crystal & space group & system & method & result \\
\hline
Zn$_{2}$InPN$_{4}$ & Pmn2$_{1}$ & mobile holes (h⁺) & r2SCAN + spin-orbit coupling & peak τ-scaled power factor σS²/τ at room temperature 11 ×10¹⁰ W/(m K² s); peak τ-scaled power factor σS²/τ at 600 K 23 ×10¹⁰ W/(m K² s); peak τ-scaled power factor σS²/τ at 900 K 32 ×10¹⁰ W/(m K² s) \\
Ba$_{8}$Bi$_{4}$O$_{17}$ & P1 & free carriers (electrons) & HSE06 + spin-orbit coupling & peak τ-scaled power factor σS²/τ at room temperature 6.2 ×10¹⁰ W/(m K² s); peak τ-scaled power factor σS²/τ at 600 K 16 ×10¹⁰ W/(m K² s); peak τ-scaled power factor σS²/τ at 900 K 22 ×10¹⁰ W/(m K² s) \\
Ba2BiSbS5 & Cmc21 & holes & HSE06 + spin-orbit coupling & peak τ-scaled power factor σS²/τ at room temperature 7.2 ×10¹⁰ W/(m K² s); peak τ-scaled power factor σS²/τ at 600 K 14 ×10¹⁰ W/(m K² s); peak τ-scaled power factor σS²/τ at 900 K 18 ×10¹⁰ W/(m K² s) \\
ordered Mg$_{0.5}$Cd$_{0.5}$S & P3m1 & free carriers (electrons) & r2SCAN + spin-orbit coupling & peak τ-scaled power factor σS²/τ at room temperature 1.9 ×10¹⁰ W/(m K² s); peak τ-scaled power factor σS²/τ at 600 K 5.3 ×10¹⁰ W/(m K² s); peak τ-scaled power factor σS²/τ at 900 K 9.4 ×10¹⁰ W/(m K² s) \\
KNaO & P4/nmm & mobile holes (h⁺) & r2SCAN + spin-orbit coupling & peak τ-scaled power factor σS²/τ at room temperature 14 ×10¹⁰ W/(m K² s); peak τ-scaled power factor σS²/τ at 600 K 26 ×10¹⁰ W/(m K² s); peak τ-scaled power factor σS²/τ at 900 K 28 ×10¹⁰ W/(m K² s) \\
Ca$_{2}$ZnPN & P2$_{1}$/m & free carriers (electrons) & HSE06 + spin-orbit coupling & peak τ-scaled power factor σS²/τ at room temperature 18 ×10¹⁰ W/(m K² s); peak τ-scaled power factor σS²/τ at 600 K 39 ×10¹⁰ W/(m K² s); peak τ-scaled power factor σS²/τ at 900 K 54 ×10¹⁰ W/(m K² s) \\
In2SeS2 & I41md & electrons & HSE06 + spin-orbit coupling & peak τ-scaled power factor σS²/τ at room temperature 2.1 ×10¹⁰ W/(m K² s); peak τ-scaled power factor σS²/τ at 600 K 5.7 ×10¹⁰ W/(m K² s); peak τ-scaled power factor σS²/τ at 900 K 10 ×10¹⁰ W/(m K² s) \\
Ag$_{3}$AsSe$_{4}$ & I$\bar{4}$2m & free carriers (electrons) & HSE06 + spin-orbit coupling & highest power factor normalised by the relaxation time at room temperature with a Seebeck coefficient of magnitude no less than 100 microvolts per K 1.1 ×10¹⁰ W/(m K² s); highest power factor normalised by the relaxation time at 600 K with a Seebeck coefficient of magnitude no less than 100 microvolts per K 3.7 ×10¹⁰ W/(m K² s) \\